First-principles data

Within GGA-PBE, AuCu3-type ScGa3 (-0.75% (111) biaxial strain) is found to have a lowest zone-center optical phonon frequency (negative if imaginary) of 128.7 cm⁻¹.